r2SCAN+U+rVV10 gives TlSrMnCl6 (space group P-3) a nearest neighbours (Mn–Cl) of 2.39 Å, a nearest neighbours (Tl–Cl) of 2.63 Å and a nearest neighbours (Sr–Cl) of 2.83 Å.

r2SCAN gives ZrNbMo14 (space group Cmmm, no. 65) a nearest neighbours (Mo–Mo) of 2.68 Å, a nearest neighbours (Nb–Mo) of 2.75 Å and a nearest neighbours (Zr–Mo) of 2.75 Å.

r2SCAN predicts that Y6SnP2S3 (space group C2/m, no. 12) has a nearest neighbours (Y–P) of 2.77 Å, a nearest neighbours (Y–S) of 2.77 Å and a nearest neighbours (Y–Sn) of 2.94 Å.

r2SCAN gives Ba3Al2SnGe (space group Imm2, no. 44) a nearest neighbours (Al–Al) of 2.57 Å, a nearest neighbours (Al–Ge) of 2.64 Å, a nearest neighbours (Al–Sn) of 2.73 Å, a nearest neighbours (Ba–Al) of 3.50 Å and a nearest neighbours (Ba–Sn) of 3.59 Å.

r2SCAN gives LaSc2S4 (space group Cmcm) a nearest neighbours (Sc–S) of 2.55 Å and a nearest neighbours (La–S) of 2.87 Å.

r2SCAN predicts that PaO2 (space group Fm-3m, no. 225) has a nearest neighbours (Pa–O) of 2.35 Å.

r2SCAN gives KPdZrF7 (space group Pnna, no. 52) a nearest neighbours (Zr–F) of 2.00 Å, a nearest neighbours (Pd–F) of 2.17 Å and a nearest neighbours (K–F) of 2.68 Å.

r2SCAN+rVV10 gives Tl2InPuBr8 (space group P2/m, no. 10) a nearest neighbours (In–Br) of 2.57 Å, a nearest neighbours (Pu–Br) of 2.83 Å and a nearest neighbours (Tl–Br) of 3.19 Å.

r2SCAN predicts that Rb2Mg(CO3)2 (space group R-3m, no. 166) has a nearest neighbours (C–O) of 1.29 Å, a nearest neighbours (Mg–O) of 2.11 Å and a nearest neighbours (Rb–O) of 2.83 Å.

r2SCAN predicts that Ta4MnRu3 (space group Pmmm, no. 47) has a nearest neighbours (Ta–Mn) of 2.61 Å and a nearest neighbours (Ta–Ru) of 2.66 Å.

r2SCAN predicts that Si(CN2)2 (space group Pn-3m, no. 224) has a nearest neighbours (C–N) of 1.20 Å and a nearest neighbours (Si–N) of 1.68 Å.

r2SCAN+rVV10 predicts that La4SnAsTe2 (space group P2/m, no. 10) has a nearest neighbours (La–As) of 3.11 Å, a nearest neighbours (La–Sn) of 3.16 Å and a nearest neighbours (La–Te) of 3.26 Å.

r2SCAN+U predicts that V4OF11 (space group C2) has a nearest neighbours (V–O) of 1.64 Å and a nearest neighbours (V–F) of 1.91 Å.

r2SCAN+rVV10 predicts that C16H14O2 (space group P21, no. 4) has a nearest neighbours (C–H) of 1.08 Å, a nearest neighbours (C–O) of 1.23 Å and a nearest neighbours (C–C) of 1.33 Å.

r2SCAN predicts that Ta5Ga13 (space group Cmmm, no. 65) has a nearest neighbours (Ga–Ga) of 2.57 Å and a nearest neighbours (Ta–Ga) of 2.66 Å.

r2SCAN gives Sc3Zn3In2 (space group Cmcm) a nearest neighbours (Zn–Zn) of 2.39 Å, a nearest neighbours (Zn–In) of 2.62 Å and a nearest neighbours (Sc–Zn) of 2.88 Å.

r2SCAN predicts that NaLi4AuO4 (space group C2/m, no. 12) has a nearest neighbours (Li–O) of 1.90 Å, a nearest neighbours (Au–O) of 2.04 Å and a nearest neighbours (Na–O) of 2.22 Å.

r2SCAN+rVV10 predicts that AcSCl (space group P21/c, no. 14) has a nearest neighbours (Ac–S) of 2.94 Å and a nearest neighbours (Ac–Cl) of 3.04 Å.

r2SCAN predicts that Sc2Ru3Si (space group P63/mmc) has a nearest neighbours (Ru–Si) of 2.51 Å and a nearest neighbours (Sc–Ru) of 2.88 Å.

r2SCAN predicts that K3Ho(PO4)2 (space group P21/m) has a nearest neighbours (P–O) of 1.53 Å, a nearest neighbours (Ho–O) of 2.23 Å and a nearest neighbours (K–O) of 2.58 Å.

r2SCAN+rVV10 gives CuSbTe (space group C2/m, no. 12) a nearest neighbours (Cu–Cu) of 2.55 Å, a nearest neighbours (Cu–Te) of 2.58 Å and a nearest neighbours (Cu–Sb) of 2.67 Å.

r2SCAN predicts that AgTcO4Br (space group C2/m, no. 12) has a nearest neighbours (Tc–O) of 1.68 Å, a nearest neighbours (Ag–O) of 2.16 Å and a nearest neighbours (Br–Br) of 2.57 Å.

r2SCAN predicts that Sc3PuS6 (space group P21/m, no. 11) has a nearest neighbours (Sc–S) of 2.51 Å and a nearest neighbours (Pu–S) of 2.83 Å.

r2SCAN+rVV10 predicts that 1T-PtSe2 (space group P-3m1) has a nearest neighbours (Pt–Se) of 2.51 Å.